Y₄AlSe₂ in Cmcm
functional: r2SCAN+rVV10
ρλ along the worst axis: 48.2 ×10⁻¹⁶ Ω m²